DFT results

| Formula | Space group | Method | Unit-cell volume [Å³] | Number of formula units Z |
|---|---|---|---|---|
| cubic Al1 Br6 La1 | Fm-3m, no. 225 | PBEsol+SOC | 1238 | 4 |
| RbNa2BaH5 | P4/mmm | DFT-r2SCAN | 174.6 | 1 |